DFT results

Cu5Ge in R32, rhombohedral by r2SCAN meta-GGA => unscreened plasma energy of free electrons 6.39 eV, lowest plasmon 14.46 eV, plasmonic quality −ε1/ε2 at 633 nm 1.1, sunlight absorbed by an opaque piece 25 %, daylight through a 10 nm film 28 %, width of hyperbolic range 0.00 eV
SbGaO2Se in P4mm, tetragonal, under biaxial strain of +0.75% in the (001) plane by MS2 (remark: doubtful: the pseudopotential, basis or grid may have caused an error) => volume 16.4 Å³/atom
Pca21 HfO2(210) on P2/c GdTaO4(001) by r²SCAN+rVV10 => work of separation 1.87 J/m², shortest distance across 2.11 Å, interface dipole 0.389 eV
Ti2VSi2 in P4/mbm, tetragonal, (100) facet, 6.4 Å thick by PET-OMat-S (machine-learned potential) => surface energy 2.50 J/m2